| Formula | Space group | Method | Volume of the conventional unit cell [Å³] | Number of atoms in the cell |
|---|---|---|---|---|
| Ag | Im3̄m | EAM (force field) | 34.39 | 2 |